Computed values

At the r2SCAN, for the best-conducting or the mean polarisation level, ZnC2 in P-6m2, no. 187 (wavelength: 633, thickness: 10) shows a lowest plasmon energy for the most conductive or the average polarisation of 8.21 eV.
At the r2SCAN+rVV10 level, AgO in C2/m, no. 12 shows a plasma energy (minimum over polarisation directions) of 1.06 eV, a total solar absorptance of a smooth, flat surface of 52 %, a quasi-static Q_LSPR (−ε_1/ε_2) at 633 nm of 0.31, a reflectivity at 633 nm of 49 % and a 633 nm reflectivity contrast between light polarizations of 42 points.